First-principles data

2H beta-gallium selenide, carriers: electrons | PBEsol, with HSE06's band energies | electron mobility μe along the most favorable axis, from full electron–phonon matrix elements 760 cm²/Vs | electron mobility perpendicular to the c axis 690 cm²/Vs | electron mobility along the c axis of a tetragonal, trigonal or hexagonal crystal 760 cm²/Vs | electron weighted mobility μw (mobility × DOS mass^(3/2)) 59 cm²/Vs | electron transport relaxation time τe 80 fs | magnitude of the Seebeck coefficient at an electron concentration of 10¹⁸ cm⁻³ in that model 250 μV K⁻¹
Ag2ZnSnS4 (I-4) | DFT-r2SCAN | density 4.77 g/cm3 | energy relative to competing phases -12 meV/atom | cohesive energy Ec 3.28 eV atom⁻¹ [experiment: density 4.822 g/cm³ (pirquitasite, calculated from X-ray cell, X-ray diffraction)]
AlReO4 (P2/c) | DFT-r2SCAN | V/N 9.5 Å^3/atom
PtRh2O4 (No. 14) | DFT-r2SCAN | density 9.95 g/cm3 | energy relative to competing phases 119 meV/atom | cohesive energy Ec 4.69 eV atom⁻¹
wurtzite AlP (P63mc) | DFT-r2SCAN | V/N 20.5 Å^3/atom
Tb2CdTl3 (No. 156) | DFT-r2SCAN | V/N 26.1 Å^3/atom
GaSbBP3 (No. 156) | DFT-PBE (remark: doubtful: it includes the strain energy of another functional's geometry) | ΔHf 0.11 eV atom⁻¹
ZnFe5O8 (No. 216) | r²SCAN+U | net spin moment 1.14 μB/atom [experiment: Zn0.5Fe2.5O4 (alloy, spinel, Fd-3m): saturation moment per atom 0.829 μB]